tetragonal SnMg2SiAs4 (#82) was studied in DFT-HSE06, where its theoretical bandgap equals 1.89 eV.

The Ba vacancy (VBa) in trigonal barium cadmium tantalum oxide (Ba3CdTa2O9) (#164) (site 2d at 1/3 2/3 0.34) was studied in r2SCAN with HSE06 band edges (remark: further charges may be stable), where its trap level E_t − E_v (2+/-) equals 0.73 eV, its trap depth E_c − E_t (2+/-) equals 4.36 eV, its trap level E_t − E_v (-/2-) equals 1.00 eV and its trap depth E_c − E_t (-/2-) equals 4.09 eV.

rhombohedral zirconium nitride (ZrN) (#166) was studied in r2SCAN+rVV10, where its plasma frequency anisotropy ω_p,mid/ω_p,max along the principal axes equals 0.52, its total solar absorptance of a smooth, flat surface equals 49 %, its T_vis (daylight, 10 nm thick film) equals 43 %, its −ε_1/ε_2 at 633 nm equals 0.00, its reflectance at 633 nm equals 53 % and its reflectivity difference ΔR between polarisations at λ = 633 nm equals 25 points.

Within r2SCAN+rVV10, CsAgBr2 (P4/nmm) is found to have an ω_max of 171 1/cm, an ω_LO,max at Γ of 171 1/cm, a centroid of the phonon DOS of 73 1/cm, a Debye temperature θ_D from the average phonon frequency of 141 K, a widest gap in the phonon density of states of 0 1/cm and a zero-point vibrational energy (ZPVE) of 13.7 meV atom⁻¹.

Within DFT-HSE06, hexagonal ScYH2Br4 (#187) is found to have a theoretical min. direct gap of 3.76 eV and a theoretical E_g^SOC of 3.71 eV.

Y2C on GaN(10-10) was studied in DFT-r2SCAN, where its interfacial energy per unit area (γ_int) equals -1.07 J m-2.

HfFe2Pd9 (P4/mmm) (+2% biaxial strain in the (110) plane, other dimensions held) was studied in HSE12s, where its DOS within ~0.4 eV of E_F equals 0.305 states/eV per atom, its DOS spin polarization near E_F equals -18.75 % and its largest local magnetic moment (spin contribution) equals 4.102 μB.

triclinic C3H7KN8O4 (#2) was studied in r2SCAN+rVV10, where its formation energy from the elements equals -0.42 eV atom⁻¹.